Calculated properties

r2SCAN+rVV10 gives Fm-3m Ar(100) on P63mc InN(10-10) a work of separation of 0.180 J/m2, a shortest distance across the interface of 3.59 Å and an interface dipole barrier of -0.331 eV.

DFT-r2SCAN gives the (001) surface plane of In$_{2}$KO$_{3}$ (I4/mmm, tetragonal) a surface energy γ of 0.30 J/m2.